ferrite (Fe) was studied in r2SCAN+DMFT at 600 K with a fixed double counting, where its paramagnet's power factor at 600 K by DMFT equals 0.0 μW/(cm K²).